Simulation summary

When ZrZnGe2 (P4/nmm, no. 129) is calculated with r2SCAN meta-GGA, the average interband ε₂ between 800 and 2500 nm is 38. When BaNi2Sb2 (C2/m, no. 12) is calculated with r2SCAN meta-GGA, the elastic constant C44 is 37.3 GPa, the elastic constant C55 is 30.9 GPa, the elastic constant C66 is 20.2 GPa, the elastic constant C15 is -13.6 GPa, the elastic constant C25 is 5.6 GPa and the elastic constant C35 is -2.6 GPa. When BeCu2SnTe4 (I-4) is calculated with HSE06 hybrid DFT, the calculated E_gap is 0.89 eV. When IrGa (R-3m, no. 166) is calculated with MS0, the N(E) within ~0.2 eV of EF is 0.554 states/eV per atom, the Fermi velocity averaged over the Fermi surface is 6.821 10⁵ m/s and the relative energy vs. the Pnma polymorph is 24.32 meV atom⁻¹.